{"formula": "beta-HfNBr", "sg": "No. 166", "xc": "rev-vdW-DF2", "cell volume V (hexagonal axes) [Å³]": 332.3, "number of atoms in the cell": 18}
{"formula": "diamond cubic Si", "sg": "Fd-3m", "xc": "r2SCAN meta-GGA", "cell volume V (8 atoms) [Å³]": 161.0}
{"formula": "WS2", "sg": "No. 187", "xc": "LDA+SOC", "cell volume V (3 atoms) [Å³]": 57.46}
{"formula": "SrCa2TeO6", "sg": "R-3", "xc": "r2SCAN meta-GGA", "cell volume V (hexagonal axes, Z = 3) [Å³]": 428.7}
{"formula": "Pt5Ru", "sg": "No. 123", "xc": "r2SCAN+D3(BJ)", "cell volume V (Z = 1) [Å³]": 88.70}
{"formula": "GaP", "sg": "No. 136", "xc": "GGA-PBEsol", "cell volume V [Å³]": 169.6, "number of atoms in the cell": 8, "volume per atom [Å³]": 21.20}
{"formula": "MnPd3", "sg": "R-3m", "xc": "HSE06 hybrid DFT", "cell volume V (hexagonal axes, 12 atoms) [Å³]": 181.3, "volume per atom [Å³]": 15.11}
{"formula": "CuIr2O6", "sg": "No. 136", "xc": "r2SCAN meta-GGA", "cell volume V [Å³]": 186.1, "number of formula units Z": 2, "volume per atom [Å³]": 10.34}
{"formula": "CV2", "sg": "No. 164", "xc": "GGA-PBEsol", "cell volume V [Å³]": 31.69, "number of formula units Z": 1, "volume per atom [Å³]": 10.56}
{"formula": "Cu4Cd", "sg": "No. 87", "xc": "GGA-PBEsol", "cell volume V [Å³]": 129.1, "number of formula units Z": 2}
{"formula": "CoFeCrSi", "sg": "No. 216", "xc": "PET-OMat-S (machine-learned potential)", "cell volume V (16 atoms) [Å³]": 180.2}
{"formula": "InAgSe2", "sg": "No. 4", "xc": "MACE-MPA-0 (machine-learned potential)", "cell volume V [Å³]": 468.6, "number of atoms in the cell": 16}
{"formula": "InAgSTe", "sg": "No. 24", "xc": "PET-MAD-S 1.6 (machine-learned potential)", "cell volume V (16 atoms) [Å³]": 461.1}
{"formula": "GaZnTa4C2", "sg": "No. 187", "xc": "GGA-PBEsol", "cell volume V (Z = 1) [Å³]": 112.2, "volume per atom [Å³]": 14.03}
{"formula": "C7H10N2O2", "sg": "No. 2", "xc": "PET-MAD-S 1.6+D3(BJ) (machine-learned potential)", "cell volume V [Å³]": 350.0, "number of formula units Z": 2}
{"formula": "Cu2MgAu", "sg": "No. 123", "xc": "HSE06 hybrid DFT", "cell volume V [Å³]": 59.16, "number of atoms in the cell": 4}
{"formula": "Al4InP4N", "sg": "No. 44", "xc": "GGA-PBEsol", "cell volume V (Z = 2) [Å³]": 381.2}
{"formula": "wurtzite MgS", "sg": "No. 186", "xc": "GGA-PBE", "cell volume V [Å³]": 92.16, "number of atoms in the cell": 4}
{"formula": "Al3Cu2PtAg2", "sg": "No. 35", "xc": "GGA-PBEsol", "cell volume V (16 atoms) [Å³]": 231.7, "volume per atom [Å³]": 14.48}
{"formula": "Ba5S4Se", "sg": "No. 12", "xc": "GGA-PBEsol", "cell volume V [Å³]": 647.6, "number of formula units Z": 2}
{"formula": "Mo2Ta", "sg": "No. 123", "xc": "PET-OMat-S (machine-learned potential)", "cell volume V (6 atoms) [Å³]": 98.94}
{"formula": "Zn7S4Te3", "sg": "No. 160", "xc": "r2SCAN meta-GGA", "cell volume V (hexagonal axes, 42 atoms) [Å³]": 977.3}
{"formula": "Bi2S2Te", "sg": "No. 8", "xc": "PET-OMAD-S+D3(BJ) (machine-learned potential)", "cell volume V (10 atoms) [Å³]": 262.4}
{"formula": "Y3Pa4C10", "sg": "C2/m", "xc": "r2SCAN meta-GGA", "cell volume V (Z = 2) [Å³]": 514.1}